Computed values

[PET-OMAD-S (machine-learned potential)] Ti3AlC (Pm-3m): volume of the conventional unit cell = 70.97 Å³, number of atoms in the cell = 5
[MACE-MPA-0 (machine-learned potential)] Ga3AlN4 (Pm): volume of the conventional unit cell (8 atoms) = 91.53 Å³, volume per atom = 11.44 Å³